{"formula": "CsTlCu2Br4", "sg": "No. 23", "xc": "PBEsol", "unit-cell volume (Z = 2) [Å³]": 532.2, "volume per atom [Å³]": 33.26}